Formula & Symmetry & System & Functional & Remark & Result \\
\hline
hexagonal HoH$_{3}$ & - & holes in the valence band & hybrid DFT (HSE06) & - & thermoelectric power at 900 K and a carrier density of 1e+18 cm⁻³ 36 μV K⁻¹; thermoelectric power at 900 K and a carrier density of 1e+19 cm⁻³ 135 μV K⁻¹; thermoelectric power at 900 K and a carrier density of 1e+20 cm⁻³ 123 μV K⁻¹ \\
ZrAg$_{2}$BaS$_{4}$ & I222 & holes in the valence band & HSE06+SOC & - & thermoelectric power at 900 K and a carrier density of 1e+18 cm⁻³ 524 μV K⁻¹; thermoelectric power at 900 K and a carrier density of 1e+19 cm⁻³ 328 μV K⁻¹; thermoelectric power at 900 K and a carrier density of 1e+20 cm⁻³ 149 μV K⁻¹ \\
TlAgI2 & I4/mcm & holes & HSE06+SOC & - & thermoelectric power at 900 K and a carrier density of 1e+18 cm⁻³ 638 μV K⁻¹; thermoelectric power at 900 K and a carrier density of 1e+19 cm⁻³ 441 μV K⁻¹; thermoelectric power at 900 K and a carrier density of 1e+20 cm⁻³ 260 μV K⁻¹; thermoelectric power at 900 K and a carrier density of 1e+21 cm⁻³ 132 μV K⁻¹ \\
Mg$_{2}$BiYO$_{6}$ & R3 & n-type carriers & r2SCAN+SOC & - & thermoelectric power at 900 K and a carrier density of 1e+18 cm⁻³ -574 μV K⁻¹; thermoelectric power at 900 K and a carrier density of 1e+19 cm⁻³ -377 μV K⁻¹; thermoelectric power at 900 K and a carrier density of 1e+20 cm⁻³ -191 μV K⁻¹; thermoelectric power at 900 K and a carrier density of 1e+21 cm⁻³ -58 μV K⁻¹ \\
GaInCu$_{2}$S$_{4}$ & I$\bar{4}$ & holes in the valence band & HSE06+SOC & - & thermoelectric power at 900 K and a carrier density of 1e+18 cm⁻³ 753 μV K⁻¹; thermoelectric power at 900 K and a carrier density of 1e+19 cm⁻³ 555 μV K⁻¹; thermoelectric power at 900 K and a carrier density of 1e+20 cm⁻³ 358 μV K⁻¹; thermoelectric power at 900 K and a carrier density of 1e+21 cm⁻³ 170 μV K⁻¹ \\
MgBa$_{2}$P$_{2}$ & Ibam & holes in the valence band & r2SCAN+SOC & The undoped crystal's own electrons and holes change the coefficient by 10 μV/K or more up to 10¹⁸ per cm³ at 900 K, and the second set's often at heavier doping and lower temperature too. Those values hang on the gap, and on giving electrons and holes the same relaxation time. r2SCAN usually makes a gap too narrow. HSE06 gives these bands a gap of 1.27 eV & thermoelectric power at 900 K and a carrier density of 1e+18 cm⁻³ 568 μV K⁻¹; thermoelectric power at 900 K and a carrier density of 1e+19 cm⁻³ 484 μV K⁻¹; thermoelectric power at 900 K and a carrier density of 1e+20 cm⁻³ 298 μV K⁻¹; thermoelectric power at 900 K and a carrier density of 1e+21 cm⁻³ 141 μV K⁻¹ \\
Ba3P4 & Fdd2 & electrons & r2SCAN+SOC & The undoped crystal's own electrons and holes change the coefficient by 10 μV/K or more up to 10¹⁸ per cm³ at 600 K and up to 10¹⁹ at 900 K, and the second set's often at heavier doping and lower temperature too. Those values hang on the gap, and on giving electrons and holes the same relaxation time. r2SCAN usually makes a gap too narrow. HSE06 gives these bands a gap of 1.09 eV & thermoelectric power at 900 K and a carrier density of 1e+18 cm⁻³ -279 μV K⁻¹; thermoelectric power at 900 K and a carrier density of 1e+19 cm⁻³ -433 μV K⁻¹; thermoelectric power at 900 K and a carrier density of 1e+20 cm⁻³ -277 μV K⁻¹; thermoelectric power at 900 K and a carrier density of 1e+21 cm⁻³ -107 μV K⁻¹ \\
YPtGe2 & Immm & holes & HSE06+SOC & - & thermoelectric power at 900 K and a carrier density of 1e+18 cm⁻³ 12 μV K⁻¹; thermoelectric power at 900 K and a carrier density of 1e+19 cm⁻³ 12 μV K⁻¹; thermoelectric power at 900 K and a carrier density of 1e+20 cm⁻³ 12 μV K⁻¹; thermoelectric power at 900 K and a carrier density of 1e+21 cm⁻³ 14 μV K⁻¹ \\
SiS & Cmc2$_{1}$ & holes in the valence band & r2SCAN+SOC & The undoped crystal's own electrons and holes change the coefficient by 10 μV/K or more up to 10¹⁹ per cm³ at 600 K and up to 10¹⁹ at 900 K, and the second set's often at heavier doping and lower temperature too. Those values, of which some even have their sign reversed, hang on the gap, and on giving electrons and holes the same relaxation time. r2SCAN usually makes a gap too narrow. HSE06 gives these bands a gap of 0.83 eV & thermoelectric power at 900 K and a carrier density of 1e+18 cm⁻³ -52 μV K⁻¹; thermoelectric power at 900 K and a carrier density of 1e+19 cm⁻³ 99 μV K⁻¹; thermoelectric power at 900 K and a carrier density of 1e+20 cm⁻³ 208 μV K⁻¹; thermoelectric power at 900 K and a carrier density of 1e+21 cm⁻³ 71 μV K⁻¹ \\
C$_{6}$H$_{6}$KNaO$_{7}$ & P$\bar{1}$ & n-type carriers & r2SCAN+SOC & The electrons are so heavy that they may hop rather than move in bands, which the calculation assumes & thermoelectric power at 900 K and a carrier density of 1e+18 cm⁻³ -795 μV K⁻¹; thermoelectric power at 900 K and a carrier density of 1e+19 cm⁻³ -596 μV K⁻¹; thermoelectric power at 900 K and a carrier density of 1e+20 cm⁻³ -398 μV K⁻¹; thermoelectric power at 900 K and a carrier density of 1e+21 cm⁻³ -201 μV K⁻¹ \\
Ta$_{2}$SrO$_{6}$ & C2/m & holes in the valence band & HSE06+SOC & - & thermoelectric power at 900 K and a carrier density of 1e+18 cm⁻³ 854 μV K⁻¹; thermoelectric power at 900 K and a carrier density of 1e+19 cm⁻³ 656 μV K⁻¹; thermoelectric power at 900 K and a carrier density of 1e+20 cm⁻³ 458 μV K⁻¹; thermoelectric power at 900 K and a carrier density of 1e+21 cm⁻³ 263 μV K⁻¹ \\
NaScGe2O6 pyroxene & - & p-type conduction & r2SCAN+SOC & - & thermoelectric power at 900 K and a carrier density of 1e+18 cm⁻³ 853 μV K⁻¹; thermoelectric power at 900 K and a carrier density of 1e+19 cm⁻³ 655 μV K⁻¹; thermoelectric power at 900 K and a carrier density of 1e+20 cm⁻³ 457 μV K⁻¹; thermoelectric power at 900 K and a carrier density of 1e+21 cm⁻³ 261 μV K⁻¹ \\
Ag$_{3}$P$_{11}$ & Cm & n-type carriers & HSE06+SOC & - & thermoelectric power at 900 K and a carrier density of 1e+18 cm⁻³ -697 μV K⁻¹; thermoelectric power at 900 K and a carrier density of 1e+19 cm⁻³ -499 μV K⁻¹; thermoelectric power at 900 K and a carrier density of 1e+20 cm⁻³ -303 μV K⁻¹; thermoelectric power at 900 K and a carrier density of 1e+21 cm⁻³ -120 μV K⁻¹ \\
CuSrSbTe$_{3}$ & P2$_{1}$/m & n-type carriers & r2SCAN+SOC & The undoped crystal's own electrons and holes change the coefficient by 10 μV/K or more up to 10¹⁸ per cm³ at 600 K and up to 10¹⁹ at 900 K, and the second set's often at heavier doping and lower temperature too. Those values hang on the gap, and on giving electrons and holes the same relaxation time. r2SCAN usually makes a gap too narrow. HSE06 gives these bands a gap of 0.89 eV & thermoelectric power at 900 K and a carrier density of 1e+18 cm⁻³ -108 μV K⁻¹; thermoelectric power at 900 K and a carrier density of 1e+19 cm⁻³ -204 μV K⁻¹; thermoelectric power at 900 K and a carrier density of 1e+20 cm⁻³ -184 μV K⁻¹; thermoelectric power at 900 K and a carrier density of 1e+21 cm⁻³ -73 μV K⁻¹ \\
InSiS$_{3}$ & P$\bar{3}$1m & holes in the valence band & HSE06+SOC & - & thermoelectric power at 900 K and a carrier density of 1e+18 cm⁻³ 737 μV K⁻¹; thermoelectric power at 900 K and a carrier density of 1e+19 cm⁻³ 539 μV K⁻¹; thermoelectric power at 900 K and a carrier density of 1e+20 cm⁻³ 341 μV K⁻¹; thermoelectric power at 900 K and a carrier density of 1e+21 cm⁻³ 146 μV K⁻¹ \\
HgAg$_{2}$GeTe$_{2}$S$_{2}$ & C2 & holes in the valence band & r2SCAN+SOC & The undoped crystal's own electrons and holes change the coefficient by 10 μV/K or more up to 10¹⁹ per cm³ at 600 K and up to 10²⁰ at 900 K, and the second set's often at heavier doping and lower temperature too. Those values, of which some even have their sign reversed, hang on the gap, and on giving electrons and holes the same relaxation time. r2SCAN usually makes a gap too narrow. HSE06 gives these bands a gap of 0.75 eV & thermoelectric power at 900 K and a carrier density of 1e+18 cm⁻³ -138 μV K⁻¹; thermoelectric power at 900 K and a carrier density of 1e+19 cm⁻³ 94 μV K⁻¹; thermoelectric power at 900 K and a carrier density of 1e+20 cm⁻³ 318 μV K⁻¹; thermoelectric power at 900 K and a carrier density of 1e+21 cm⁻³ 152 μV K⁻¹ \\
Ca$_{2}$As & I4/mmm & holes in the valence band & r2SCAN+SOC & The undoped crystal's own electrons and holes change the coefficient by 10 μV/K or more up to 10²¹ per cm³ at 300 K, up to 10²¹ at 600 K and up to 10²¹ at 900 K, and the second set's often at heavier doping and lower temperature too. Those values, of which some even have their sign reversed, hang on the overlap, and on giving electrons and holes the same relaxation time. r2SCAN can close a real gap. HSE06 gives these bands a gap of 0.39 eV & thermoelectric power at 900 K and a carrier density of 1e+18 cm⁻³ -34 μV K⁻¹; thermoelectric power at 900 K and a carrier density of 1e+19 cm⁻³ -33 μV K⁻¹; thermoelectric power at 900 K and a carrier density of 1e+20 cm⁻³ -24 μV K⁻¹; thermoelectric power at 900 K and a carrier density of 1e+21 cm⁻³ 47 μV K⁻¹ \\
AgScSe$_{2}$O$_{8}$ & C2/m & holes in the valence band & HSE06+SOC & The holes are so heavy that they may hop rather than move in bands, which the calculation assumes & thermoelectric power at 900 K and a carrier density of 1e+18 cm⁻³ 795 μV K⁻¹; thermoelectric power at 900 K and a carrier density of 1e+19 cm⁻³ 597 μV K⁻¹; thermoelectric power at 900 K and a carrier density of 1e+20 cm⁻³ 398 μV K⁻¹; thermoelectric power at 900 K and a carrier density of 1e+21 cm⁻³ 195 μV K⁻¹ \\
GaAgTeSe & I2$_{1}$2$_{1}$2$_{1}$ & holes in the valence band & HSE06+SOC & - & thermoelectric power at 900 K and a carrier density of 1e+18 cm⁻³ 639 μV K⁻¹; thermoelectric power at 900 K and a carrier density of 1e+19 cm⁻³ 443 μV K⁻¹; thermoelectric power at 900 K and a carrier density of 1e+20 cm⁻³ 257 μV K⁻¹; thermoelectric power at 900 K and a carrier density of 1e+21 cm⁻³ 111 μV K⁻¹ \\
TlBSe$_{3}$ & Cc & n-type carriers & r2SCAN+SOC & The undoped crystal's own electrons and holes change the coefficient by 10 μV/K or more up to 10¹⁸ per cm³ at 900 K, and the second set's often at heavier doping and lower temperature too. Those values hang on the gap, and on giving electrons and holes the same relaxation time. r2SCAN usually makes a gap too narrow. HSE06 gives these bands a gap of 1.56 eV & thermoelectric power at 900 K and a carrier density of 1e+18 cm⁻³ -594 μV K⁻¹; thermoelectric power at 900 K and a carrier density of 1e+19 cm⁻³ -413 μV K⁻¹; thermoelectric power at 900 K and a carrier density of 1e+20 cm⁻³ -227 μV K⁻¹; thermoelectric power at 900 K and a carrier density of 1e+21 cm⁻³ -84 μV K⁻¹ \\
VBiSr$_{2}$O$_{6}$ & Cmc2$_{1}$ & n-type carriers & HSE06+SOC & - & thermoelectric power at 900 K and a carrier density of 1e+18 cm⁻³ -686 μV K⁻¹; thermoelectric power at 900 K and a carrier density of 1e+19 cm⁻³ -487 μV K⁻¹; thermoelectric power at 900 K and a carrier density of 1e+20 cm⁻³ -288 μV K⁻¹; thermoelectric power at 900 K and a carrier density of 1e+21 cm⁻³ -85 μV K⁻¹ \\
NbKF$_{6}$ & P4$_{2}$/mcm & n-type carriers & r2SCAN+SOC & The electrons are so heavy that they may hop rather than move in bands, which the calculation assumes & thermoelectric power at 900 K and a carrier density of 1e+18 cm⁻³ -887 μV K⁻¹; thermoelectric power at 900 K and a carrier density of 1e+19 cm⁻³ -688 μV K⁻¹; thermoelectric power at 900 K and a carrier density of 1e+20 cm⁻³ -490 μV K⁻¹; thermoelectric power at 900 K and a carrier density of 1e+21 cm⁻³ -289 μV K⁻¹ \\
LaWBO6 & P21 & electrons & r2SCAN+SOC & - & thermoelectric power at 900 K and a carrier density of 1e+18 cm⁻³ -796 μV K⁻¹; thermoelectric power at 900 K and a carrier density of 1e+19 cm⁻³ -598 μV K⁻¹; thermoelectric power at 900 K and a carrier density of 1e+20 cm⁻³ -399 μV K⁻¹; thermoelectric power at 900 K and a carrier density of 1e+21 cm⁻³ -203 μV K⁻¹ \\
C6H8Cl2N2O2Zn & Pc & holes & HSE06+SOC & The holes are so heavy that they may hop rather than move in bands, which the calculation assumes & thermoelectric power at 900 K and a carrier density of 1e+18 cm⁻³ 776 μV K⁻¹; thermoelectric power at 900 K and a carrier density of 1e+19 cm⁻³ 578 μV K⁻¹; thermoelectric power at 900 K and a carrier density of 1e+20 cm⁻³ 379 μV K⁻¹; thermoelectric power at 900 K and a carrier density of 1e+21 cm⁻³ 172 μV K⁻¹ \\